{"compound": "ZnIn2SnP4", "space_group": "I-42m", "method": "r2SCAN+rVV10", "unit cell volume [Å³]": 382.4, "number of atoms in the cell": 16, "volume per atom [Å³]": 23.90}
{"compound": "lutetium niobium oxide (LuNbO4)", "space_group": "No. 13", "method": "MACE-MPA-0 (machine-learned potential)", "volume of the unit cell (12 atoms) [Å³]": 144.8}
{"compound": "antifluorite Li2Te", "method": "r²SCAN", "unit cell volume (Z = 4) [Å³]": 276.1}
{"compound": "Ge2C3", "space_group": "No. 160", "method": "PET-MAD-S 1.6 (machine-learned potential)", "volume of the unit cell (hexagonal axes, Z = 6) [Å³]": 334.6}
{"compound": "calcium titanium lead oxide (CaTiPb2O6)", "space_group": "No. 216", "method": "DFT-LDA", "unit cell volume (40 atoms) [Å³]": 522.0}
{"compound": "Bi2VSbO8", "space_group": "No. 82", "method": "PET-OMat-S+D3(BJ) (machine-learned potential)", "unit cell volume (Z = 2) [Å³]": 320.5, "volume per atom [Å³]": 13.36}
{"compound": "Cu2HgSiS4", "space_group": "No. 121", "method": "r2SCANh", "conventional cell volume [Å³]": 307.2, "number of atoms in the cell": 16}
{"compound": "titanium molybdenum nitride (Ti5MoN6)", "space_group": "No. 139", "method": "GGA-PBEsol", "unit cell volume [Å³]": 272.9, "number of atoms in the cell": 24}